compound  space group  theory  cell volume V (hexagonal axes, 45 atoms) [Å³]
rhombohedral YAuSn  R3m  r2SCAN+rVV10  1092